Task: estimate the DFT-r2SCAN result for calcium ruthenium rhodium germanide (Ca2RuRhGe2) (P-4m2, #115).
Answer: interband contribution to ε2 at 3 eV 9.9 and interband contribution to ε2 at 5 eV 6.7

Task: estimate the DFT-r2SCAN result for HfZr2Ni4Sb4 (I-42m) (remark: signs depend on the cell's orientation).
Answer: piezoelectric modulus e14 0.00 C/m2 and piezoelectric modulus e36 0.03 C/m2

Q: What does r2SCAN+U+rVV10 give for MnCdGeO4 (Pnma, #62)?
A: The average volume per atom is 12.8 A^3/atom.

Task: estimate the DFT-r2SCAN result for strontium tin ruthenium oxide (Sr4SnRuO8) (P4/mmm, #123).
Answer: O 2p orbital occupancy per atom 5.2 and band center ε_2p − EF of occupied O states -3.61 eV

Task: estimate the DFT-r2SCAN result for the (110) surface of TaFe (Pm-3m) (10.7 Å film) (remark: doubtful).
Answer: work function 4.48 eV

Q: What does DFT-r2SCAN give for LaNiO3 (Imma) (+0.75% shear strain between [010] and [001])?
A: The wavenumber of the lowest-lying optical phonon at the Brillouin zone centre (negative if imaginary) is 59.40 cm-1.

Q: What does r2SCAN+U give for iron titanium oxide (Fe9Ti3O16) (P-1, #2)?
A: The distance between the nearest titanium and oxygen atoms is 1.83 angstrom and the distance between the nearest iron and oxygen atoms is 1.88 angstrom.

Task: estimate the DFT-r2SCAN result for Hf3Al (Pm-3m).
Answer: mean Bader charge on hafnium atoms 0.31 e and mean Bader charge on aluminum atoms -0.93 e